r2SCAN+rVV10 predicts that MoAu5P4 (space group P-1) has an energy of formation of 0.01 eV/atom.